Calculated properties

AlNi15Sb4 in P4/mmm was studied in r²SCAN, where its energy above hull equals 28 meV/atom, its cohesive energy equals 4.34 eV/atom, its states at Fermi level equals 0.65 per eV per atom, its unenhanced Sommerfeld coefficient equals 30.6 mJ/(mol K²), its density equals 9.46 g/cm³ and its formation energy with spin-orbit coupling equals -0.156 eV/atom.

Within r²SCAN, CaPPt3 in P4/nmm is found to have an energy above hull of 0.0 meV/atom, a cohesive energy of 5.47 eV/atom, a states at Fermi level of 0.46 per eV per atom, an unenhanced Sommerfeld coefficient of 5.35 mJ/(mol K²), a density of 12.38 g/cm³ and a formation energy with spin-orbit coupling of -0.928 eV/atom.

Within PBEsol+DMFT, AlMn2 in I4/mmm (-1% biaxial strain in the (110) plane) is found to have an electronic heat capacity coefficient γ of 8.955 mJ/(mol K²).

Within r²SCAN, ScZnZr2 in I4/mmm is found to have an energy above hull of 37 meV/atom, a cohesive energy of 4.39 eV/atom, a states at Fermi level of 0.75 per eV per atom, an unenhanced Sommerfeld coefficient of 7.04 mJ/(mol K²) and a density of 5.79 g/cm³.

Within r²SCAN, LaNbSn3 in P63/mmc is found to have an energy above hull of 62 meV/atom, a cohesive energy of 4.49 eV/atom, a states at Fermi level of 0.33 per eV per atom, an unenhanced Sommerfeld coefficient of 3.95 mJ/(mol K²), a density of 7.51 g/cm³ and a formation energy with spin-orbit coupling of -0.466 eV/atom.

Within PBEsol+DMFT, SnTi in P63/mmc is found to have an electronic heat capacity coefficient γ of 3.374 mJ/(mol K²).

Within r²SCAN, Cu2Na2Se4Zr in C2/m is found to have an energy above hull of 9 meV/atom, a cohesive energy of 3.95 eV/atom, a states at Fermi level of 0.05 per eV per atom, an unenhanced Sommerfeld coefficient of 1.08 mJ/(mol K²) and a density of 5.11 g/cm³.

Within r²SCAN, Ag3Sn with 9 of 18 Ag atoms replaced by Au is found to have a volume change on forming from the elements of -5.22 %, a heat of formation of -0.0615 eV/atom and an energy above competing phases of 0.0349 eV/atom.